| Formula | Symmetry | System | Method | Remark | Result |
|---|---|---|---|---|---|
| monoclinic HfO2 | P21/c | N on O's site next to interstitial Cu | r²SCAN | the host may rearrange around N_O–Cu_i(+6); N_O–Cu_i(+6) may not be converged | binding energy E<sub>b</sub> ((N<sub>O</sub>-Cu<sub>i</sub>)<sup>6+</sup> from N<sub>O</sub><sup>4+</sup> + Cu<sub>i</sub><sup>2+</sup>, energy released on pairing) -1.39 eV |
| diamond cubic Si | Fd-3m | In on Si's site next to a vacancy of Si | r²SCAN | - | binding energy E<sub>b</sub> ((In<sub>Si</sub>-Va<sub>Si</sub>)<sup>0</sup> from In<sub>Si</sub><sup>-</sup> + Va<sub>Si</sub><sup>+</sup>, energy released on pairing) 2.36 eV; binding energy E<sub>b</sub> ((In<sub>Si</sub>-Va<sub>Si</sub>)<sup>-</sup> from In<sub>Si</sub><sup>-</sup> + Va<sub>Si</sub><sup>0</sup>, energy released on pairing) 1.95 eV; binding energy E<sub>b</sub> ((In<sub>Si</sub>-Va<sub>Si</sub>)<sup>2-</sup> from In<sub>Si</sub><sup>-</sup> + Va<sub>Si</sub><sup>-</sup>, energy released on pairing) 1.53 eV |
| cubic Y<sub>2</sub>O<sub>3</sub> | Ia-3, cubic | defect pair of an aluminum-on-yttrium substitution and a calcium-on-yttrium substitution | HSE | the host may rearrange around Al_Y–Ca_Y(+1) | binding energy E<sub>b</sub> ((Al<sub>Y</sub>-Ca<sub>Y</sub>)<sup>+</sup> from Al<sub>Y</sub><sup>2+</sup> + Ca<sub>Y</sub><sup>-</sup>, energy released on pairing) 0.83 eV |
| HfZrO<sub>4</sub> | Pc, monoclinic | defect pair of a silicon-on-hafnium substitution and a silicon-on-hafnium substitution, alloy with ordered site occupancy | PBE0 | some electrons of Si_Hf–Si_Hf(-2) may be the host's own | binding energy E<sub>b</sub> ((Si<sub>Hf</sub>-Si<sub>Hf</sub>)<sup>2-</sup> from Si<sub>Hf</sub><sup>-</sup> + Si<sub>Hf</sub><sup>-</sup>, energy released on pairing) 1.09 eV |
| 2H-MoS<sub>2</sub> | - | defect pair of a titanium-on-molybdenum substitution and a vacant molybdenum site | HSE | - | binding energy E<sub>b</sub> (Fermi energy at the valence band edge, energy released on pairing) 0.91 eV; binding energy E<sub>b</sub> (Fermi energy at mid-gap, energy released on pairing) 0.54 eV; binding energy E<sub>b</sub> (neutral defects, energy released on pairing) 0.91 eV |
| w-AlN | - | defect pair of a magnesium-on-aluminum substitution and a zirconium-on-aluminum substitution | r²SCAN | - | binding energy E<sub>b</sub> ((Mg<sub>Al</sub>-Zr<sub>Al</sub>)<sup>+</sup> from Mg<sub>Al</sub><sup>0</sup> + Zr<sub>Al</sub><sup>+</sup>, energy released on pairing) 0.19 eV; binding energy E<sub>b</sub> ((Mg<sub>Al</sub>-Zr<sub>Al</sub>)<sup>0</sup> from Mg<sub>Al</sub><sup>-</sup> + Zr<sub>Al</sub><sup>+</sup>, energy released on pairing) 0.62 eV; binding energy E<sub>b</sub> ((Mg<sub>Al</sub>-Zr<sub>Al</sub>)<sup>-</sup> from Mg<sub>Al</sub><sup>-</sup> + Zr<sub>Al</sub><sup>0</sup>, energy released on pairing) 0.16 eV |
| monoclinic Ga<sub>2</sub>O<sub>3</sub> | - | defect pair of a titanium-on-gallium substitution and a native oxygen interstitial | HSE | - | binding energy E<sub>b</sub> (Fermi level at the host's own trapped hole's level, energy released on pairing) -0.50 eV; binding energy E<sub>b</sub> (Fermi energy at mid-gap, energy released on pairing) 0.25 eV; binding energy E<sub>b</sub> (Fermi energy at the conduction band edge, energy released on pairing) 1.29 eV; binding energy E<sub>b</sub> (neutral defects, energy released on pairing) 1.08 eV |
| InGaZnO<sub>4</sub> | P2/m, monoclinic | defect pair of a nitrogen-on-oxygen substitution and a vacant oxygen site, alloy with ordered site occupancy | HSE | - | binding energy E<sub>b</sub> (Fermi energy at mid-gap, energy released on pairing) 0.42 eV; binding energy E<sub>b</sub> (Fermi energy at the conduction band edge, energy released on pairing) 0.37 eV; binding energy E<sub>b</sub> (neutral defects, energy released on pairing) 1.01 eV |
| wurtzite GaN | - | defect pair of an aluminum-on-gallium substitution and a cadmium-on-gallium substitution | HSE | - | binding energy E<sub>b</sub> ((Al<sub>Ga</sub>-Cd<sub>Ga</sub>)<sup>0</sup> from Al<sub>Ga</sub><sup>0</sup> + Cd<sub>Ga</sub><sup>0</sup>, energy released on pairing) 0.05 eV; binding energy E<sub>b</sub> ((Al<sub>Ga</sub>-Cd<sub>Ga</sub>)<sup>-</sup> from Al<sub>Ga</sub><sup>0</sup> + Cd<sub>Ga</sub><sup>-</sup>, energy released on pairing) 0.06 eV |
| CuAu-I ordered InGaAs<sub>2</sub> | P-4m2, tetragonal | defect pair of a sulfur-on-arsenic substitution and a silicon-on-gallium substitution, alloy with ordered site occupancy | HSE | - | binding energy E<sub>b</sub> ((S<sub>As</sub>-Si<sub>Ga</sub>)<sup>2+</sup> from S<sub>As</sub><sup>+</sup> + Si<sub>Ga</sub><sup>+</sup>, energy released on pairing) -0.52 eV |
| quartz (SiO<sub>2</sub>) | P3<sub>2</sub>21, trigonal | defect pair of an arsenic-on-silicon substitution and a magnesium-on-silicon substitution | HSE | As_Si–Mg_Si(-3) has rearranged away from the named sites; the host may rearrange around As_Si–Mg_Si(-3); As_Si–Mg_Si(-3) may not be converged | binding energy E<sub>b</sub> (Fermi energy at the conduction band edge, energy released on pairing) -1.46 eV |
| corundum (Al<sub>2</sub>O<sub>3</sub>) | - | defect pair of a chlorine-on-oxygen substitution and a magnesium-on-aluminum substitution | HSE | - | binding energy E<sub>b</sub> (Fermi energy at the valence band edge, energy released on pairing) 1.00 eV; binding energy E<sub>b</sub> (Fermi energy at mid-gap, energy released on pairing) 0.78 eV; binding energy E<sub>b</sub> (neutral defects, energy released on pairing) 8.20 eV |